cubic Zr₃TiSe (space group Pm3̄m, No. 221) was studied in DFT-PBEsol, where its ΔHf equals 0.03 eV atom⁻¹.
filled skutterudite UFe₄P₁₂ was studied in DFT-r2SCAN, where its U 6d orbital occupancy per atom equals 2.8, its occupied U 6d band centre relative to the VBM equals -5.40 eV, its U 5f orbital occupancy per atom equals 3.1, its occupied U 5f band centre relative to the VBM equals -0.86 eV, its Fe 3d orbital occupancy per atom equals 7.1 and its occupied Fe 3d band centre relative to the VBM equals -1.81 eV.